r2SCAN+U gives cobalt gold oxide (Co2Au2O5) [P-1] a maximum local magnetic moment of 2.35 Bohr magnetons, a magnetization of 0.00 T, an abs((N_↑ − N_↓)/(N_↑ + N_↓)) at E_F of 0.00 % and an energy gain of the FM state over the most stable alternative spin configuration of -12 meV per magnetic atom.
r2SCAN predicts that vanadium chromium silicide (V12CrSi3) [Pmmm] (remark: the magnetic order is undecided) has a maximum local magnetic moment of 1.17 Bohr magnetons, a magnetization of 0.06 T, an abs((N_↑ − N_↓)/(N_↑ + N_↓)) at E_F of 14 % and an energy gain of the FM state over the most stable alternative spin configuration of 8 meV per magnetic atom.
r2SCAN predicts that intermetallic Rh7Pt3Sn2 [P-3m1] has a maximum local magnetic moment of 0.53 Bohr magnetons, a magnetization of 0.00 T, an abs((N_↑ − N_↓)/(N_↑ + N_↓)) at E_F of 0.00 % and an energy gain of the FM state over the most stable alternative spin configuration of -15 meV per magnetic atom.
r2SCAN gives intermetallic Zr2FeRh [Fm-3m] a maximum local magnetic moment of 1.92 Bohr magnetons, a magnetization of 0.18 T, an abs((N_↑ − N_↓)/(N_↑ + N_↓)) at E_F of 61 % and an energy gain of the FM state over the most stable alternative spin configuration of 10 meV per magnetic atom.
r2SCAN gives NdMnSbO [P4/nmm] (remark: 4f moments left out) a maximum local magnetic moment of 4.04 Bohr magnetons, a magnetization of 0.00 T and an energy gain of the FM state over the most stable alternative spin configuration of -347 meV per magnetic atom.
r2SCAN gives potassium cobalt oxide (K2CoO3) [P2_1/m] a maximum local magnetic moment of 2.76 Bohr magnetons, a magnetization of 0.00 T and an energy gain of the FM state over the most stable alternative spin configuration of -320 meV per magnetic atom.
r2SCAN+U predicts that sarcopside-type Ni3(PO4)2 [P21/c] (remark: the magnetic order is undecided) has a maximum local magnetic moment of 1.72 Bohr magnetons, a magnetization of 0.17 T and an energy gain of the FM state over the most stable alternative spin configuration of -5 meV per magnetic atom.
r2SCAN gives AgGaCr4S8 [F-43m] a maximum local magnetic moment of 2.74 Bohr magnetons, a magnetization of 0.00 T and an energy gain of the FM state over the most stable alternative spin configuration of -4 meV per magnetic atom.
r2SCAN predicts that intermetallic CoCuAl2 [Fm-3m] has a maximum local magnetic moment of 0.94 Bohr magnetons, a magnetization of 0.00 T, an abs((N_↑ − N_↓)/(N_↑ + N_↓)) at E_F of 0.00 % and an energy gain of the FM state over the most stable alternative spin configuration of -44 meV per magnetic atom.
r2SCAN predicts that manganese chromium vanadium telluride (MnCr2VTe6) [R-3] has a maximum local magnetic moment of 4.15 Bohr magnetons, a magnetization of 0.54 T, an abs((N_↑ − N_↓)/(N_↑ + N_↓)) at E_F of 84 % and an energy gain of the FM state over the most stable alternative spin configuration of 38 meV per magnetic atom.
r2SCAN gives CoAl7Si8O28 [P1] (remark: the magnetic order is undecided) a maximum local magnetic moment of 2.82 Bohr magnetons, a magnetization of 0.10 T and an energy gain of the FM state over the most stable alternative spin configuration of 0.0 meV per magnetic atom.
r2SCAN predicts that intermetallic Hf4Ga3 [I-43d] (remark: the magnetic order is undecided) has a maximum local magnetic moment of 0.14 Bohr magnetons, a magnetization of 0.09 T and an abs((N_↑ − N_↓)/(N_↑ + N_↓)) at E_F of 40 %.
r2SCAN predicts that La8Ge5S [I-4] (remark: the magnetic order is undecided) has a maximum local magnetic moment of 0.08 Bohr magnetons, a magnetization of 0.05 T, an abs((N_↑ − N_↓)/(N_↑ + N_↓)) at E_F of 35 % and an energy gain of the FM state over the most stable alternative spin configuration of 2 meV per magnetic atom.
r2SCAN gives rhenium manganese boride (ReMnB4) [P-6m2] a maximum local magnetic moment of 1.02 Bohr magnetons, a magnetization of 0.00 T, an abs((N_↑ − N_↓)/(N_↑ + N_↓)) at E_F of 0.00 % and an energy gain of the FM state over the most stable alternative spin configuration of -31 meV per magnetic atom.
r2SCAN gives Mn5Fe2S8 [Cm] a maximum local magnetic moment of 4.16 Bohr magnetons, a magnetization of 0.54 T and an energy gain of the FM state over the most stable alternative spin configuration of -333 meV per magnetic atom.
r2SCAN predicts that CrCoIrPdPtZn3 [P4mm] has a maximum local magnetic moment of 2.68 Bohr magnetons, a magnetization of 0.00 T, an abs((N_↑ − N_↓)/(N_↑ + N_↓)) at E_F of 0.00 % and an energy gain of the FM state over the most stable alternative spin configuration of -51.2 meV per magnetic atom.
r2SCAN predicts that chromium molybdenum nitride (CrMoN2) [Pmn2_1] has a maximum local magnetic moment of 2.18 Bohr magnetons and a magnetization of 0.00 T.
r2SCAN predicts that intermetallic Nb2V5Cu3 [P-3m1] has a maximum local magnetic moment of 1.52 Bohr magnetons, a magnetization of 0.01 T and an abs((N_↑ − N_↓)/(N_↑ + N_↓)) at E_F of 3 %.
r2SCAN predicts that intermetallic Co13Ni16 [I-43m] has a maximum local magnetic moment of 2.03 Bohr magnetons, a magnetization of 1.31 T, an abs((N_↑ − N_↓)/(N_↑ + N_↓)) at E_F of 69 % and an energy gain of the FM state over the most stable alternative spin configuration of 36 meV per magnetic atom.
r2SCAN gives Ruddlesden–Popper Sr4V3O10 (remark: the magnetic order is undecided) a maximum local magnetic moment of 0.86 Bohr magnetons and an abs((N_↑ − N_↓)/(N_↑ + N_↓)) at E_F of 98 %.
r2SCAN+U predicts that Ag4NiCo2MnO8 [P312] (remark: the magnetic order is undecided) has a maximum local magnetic moment of 2.71 Bohr magnetons, a magnetization of 0.02 T and an energy gain of the FM state over the most stable alternative spin configuration of -8 meV per magnetic atom.
r2SCAN gives intermetallic HoTiFe8Co3 [Imm2] (remark: 4f moments left out) a maximum local magnetic moment of 2.83 Bohr magnetons, a magnetization of 1.61 T, an abs((N_↑ − N_↓)/(N_↑ + N_↓)) at E_F of 31 % and an energy gain of the FM state over the most stable alternative spin configuration of 93 meV per magnetic atom.
r2SCAN gives intermetallic TiFe5 [Cmmm] a maximum local magnetic moment of 2.63 Bohr magnetons, a magnetization of 1.67 T and an abs((N_↑ − N_↓)/(N_↑ + N_↓)) at E_F of 46 %.
r2SCAN+U gives titanium vanadium oxide (Ti3V2O8) [P4_2/nnm] a maximum local magnetic moment of 1.88 Bohr magnetons, a magnetization of 0.00 T and an energy gain of the FM state over the most stable alternative spin configuration of -161 meV per magnetic atom.
r2SCAN+U predicts that strontium scandium tungsten oxide (Sr2ScWO6) [R-3] has a maximum local magnetic moment of 0.43 Bohr magnetons, a magnetization of 0.00 T and an energy gain of the FM state over the most stable alternative spin configuration of -2 meV per magnetic atom.
r2SCAN gives CoPd2 [Immm] a maximum local magnetic moment of 2.28 Bohr magnetons, a magnetization of 0.77 T, an abs((N_↑ − N_↓)/(N_↑ + N_↓)) at E_F of 59 % and an energy gain of the FM state over the most stable alternative spin configuration of 114 meV per magnetic atom.
r2SCAN+rVV10 predicts that K2MnF8 [Pnma] (remark: the magnetic order is undecided) has a maximum local magnetic moment of 1.34 Bohr magnetons, a magnetization of 0.08 T and an energy gain of the FM state over the most stable alternative spin configuration of 0.0 meV per magnetic atom.
r2SCAN gives intermetallic Ti2VMo2 [I4/mmm] (remark: the magnetic order is undecided) a maximum local magnetic moment of 0.44 Bohr magnetons, a magnetization of 0.00 T, an abs((N_↑ − N_↓)/(N_↑ + N_↓)) at E_F of 0.00 % and an energy gain of the FM state over the most stable alternative spin configuration of -1 meV per magnetic atom.
HSE06 predicts that MoOCl3 [P-421m] has a maximum local magnetic moment of 0.37 Bohr magnetons, a magnetization of 0.00 T and an energy gain of the FM state over the most stable alternative spin configuration of -1 meV per magnetic atom.
r2SCAN predicts that intermetallic Hf5Ti2CuAl [Cmmm] has a maximum local magnetic moment of 0.68 Bohr magnetons, a magnetization of 0.00 T, an abs((N_↑ − N_↓)/(N_↑ + N_↓)) at E_F of 0.00 % and an energy gain of the FM state over the most stable alternative spin configuration of -24 meV per magnetic atom.
r2SCAN predicts that cerium yttrium sulfide (CeY4S7) [Cm] (remark: the magnetic order is undecided) has a maximum local magnetic moment of 1.03 Bohr magnetons, a magnetization of 0.04 T and an abs((N_↑ − N_↓)/(N_↑ + N_↓)) at E_F of 43 %.
r2SCAN+U predicts that iron fluoride (FeF3) [Pmmn] has a maximum local magnetic moment of 3.88 Bohr magnetons, a magnetization of 0.00 T and an energy gain of the FM state over the most stable alternative spin configuration of -87 meV per magnetic atom. Experimentally, FeF3 (R-3c) has a saturation magnetisation of 0.004 T (300 K, weak net moment of antiferromagnet). Experimentally, FeF3 (pyrochlore, Fd-3m) has an ordered moment of 3.32 μB (for Fe, neutron diffraction).